DFT results

Compound  Space group  Case  Functional  Remark  Result
Ir$_3$Te$_2$Se$_6$  No. 148  -  r2SCAN  -  volume 21.6 Å³/atom
TaCuGe  P63/mmc  -  WC  -  density of states within about 0.2 eV of the Fermi level 0.692 states/eV per atom
pyrite-type zinc disulfide  -  hole-type charge carriers  HSE06 + spin-orbit coupling  -  Seebeck coefficient at 300 K (doping 1e+18 per cm³) 551 μV/K; Seebeck coefficient at 300 K (doping 1e+19 per cm³) 354 μV/K; Seebeck coefficient at 300 K (doping 1e+20 per cm³) 168 μV/K; Seebeck coefficient at 300 K (doping 1e+21 per cm³) 45 μV/K
CsLiCN$_2$  No. 13  Cs monovacancy  r2SCAN with HSE06 band edges  further charges may be stable  emission width at 300 K (electron capture at charge 0) 0.57 eV
CsNiPu$_2$S$_4$  No. 63  -  r2SCAN  -  quadrupole coupling size (Ni) 28.4 MHz; highest NQR line (Ni) 15.6 MHz
coesite (silicon(IV) oxide)  -  +0.5% biaxial strain parallel to (010)  vdW-DF3-opt1  -  energy relative to the unstrained cell 0.376 meV/atom; mean in-plane stress, positive in tension 1.185 GPa
K$_3$PdF$_6$  No. 14  -  r2SCAN  -  hole mass (along b) 8.1 m_e; hole mass (along a) 10 m_e
crystalline Ru–HfSiO$_4$ interface  -  -  r2SCAN  a learned potential made the glass  work function of the parted electrode 4.978 eV; unrelaxed work of separation 0.949 J/m²
Fe$_2$ZrO$_5$  No. 63  -  r2SCAN+U  -  energy above hull 72 meV/atom; density 4.73 g/cm³
C16H15F6N2P  P-1  -  r2SCAN+rVV10  -  volume 9.6 Å³/atom
Rb$_3$CeU$_2$Se$_6$  No. 12  -  r2SCAN+rVV10  -  volume 32.4 Å³/atom
BaSeF$_6$  No. 166  -  r2SCAN  -  electrons per atom (filled shells, Ba 5p) 6.0; band centre from the valence band top (filled shells, Ba 5p) -10.41 eV; electrons per atom (filled shells, Se 4p) 1.6; band centre from the valence band top (filled shells, Se 4p) -6.44 eV; electrons per atom (filled shells, F 2p) 5.5; band centre from the valence band top (filled shells, F 2p) -3.46 eV
In$_2$HfF$_6$  No. 164  -  r2SCAN+rVV10  -  electron density of states mass 0.92 m_e; effective density of conduction states at 300 K 2.2e+19 per cm³; distance to the next conduction band 1.27 eV; hole mass 4.7 m_e; hole density of states mass 6.0 m_e; effective density of valence states at 300 K 3.7e+20 per cm³
Zr5AgSn3  P63/mcm  neutral Ag vacancy, 36-atom cell  PBEsol  -  density of states within about 0.4 eV of the Fermi level 0.739 states/eV per atom
LaCo2In  Pmma  -  r2SCAN  -  electrons per atom (filled shells, In 5s) 1.2; band centre from the Fermi level (filled shells, In 5s) -5.79 eV; electrons per atom (filled shells, In 5p) 2.2; band centre from the Fermi level (filled shells, In 5p) -2.19 eV
CePt2Si2  P4/nmm  -  r2SCAN  -  largest spin moment within a sphere 0.86 μB